Calculated properties

[r2SCAN] Ba3Y4O9 [R32], (01-12) surface (remark: perhaps lowered by a distortion): surface energy = 0.9 J/m2
[r2SCAN] Zr7P4 [C2/m], (100) surface, ending in Zr over Zr and ZrP: surface energy = 1.9 J/m2
[PBEsol] hexagonal Co₃Be₃SiB₂ [P6̄2m], (101̄0) slab, spin polarization neglected: surface energy = 1.8 J/m2
[r2SCAN] tetragonal magnesium orthotitanate (Mg₂TiO₄) [P4₁22], (001) slab, outermost layer half a plane of Mg, subsurface O: surface energy = 1.3 J/m2
[r2SCAN] tetragonal Ta₂WMo₃N₄ [P4mm], (110) slab, 8.5 Å thick: surface energy = 2.2 J/m2
[r2SCAN] tetragonal CuAu₂ [I4/mmm], (001) slab: surface energy = 0.8 J/m2
[r2SCAN] monoclinic Pb₂Te₇O₁₆ [C2], (100) slab: surface energy = 0.3 J/m2
[r²SCAN+rVV10] orthorhombic W₂Mo [Cmcm], (010) slab, 13.3 Å thick (remark: doubtful: it includes the strain energy of another functional's geometry): surface energy = 3.6 J/m2
[r2SCAN] trigonal Sc₆Ta₃C₈ [P3̄1m], (21̄1̄2) slab: surface energy = 1.5 J/m2
[r2SCAN] orthorhombic Ti₃GeN [Cmcm], (131) slab: surface energy = 2.1 J/m2
[r2SCAN] orthorhombic Mg₄Al [Immm], (110) slab, outermost layer Mg₄Al, subsurface Mg₄Al: surface energy = 0.6 J/m2
[r²SCAN+rVV10] monoclinic Cs₂CdGeTe₄ [C2], (100) slab (remark: perhaps lowered by a distortion): surface energy = 0.2 J/m2
[r2SCAN] monoclinic terbium niobate (TbNbO₄) [C2/c], (111̄) slab, outermost layer O, subsurface Tb: surface energy = 1.3 J/m2
[r²SCAN+rVV10] triclinic LiTeBr₄ [P1̄], (011) slab: surface energy = 0.1 J/m2
[r²SCAN+rVV10] famatinite-type InGa₃N₄, (100) slab, 4.6 Å thick (remark: doubtful: it includes the strain energy of another functional's geometry): surface energy = 2.5 J/m2
[r²SCAN+rVV10] monoclinic CuIn₃Sb₂Te₂ [Cm], (010) slab: surface energy = 0.5 J/m2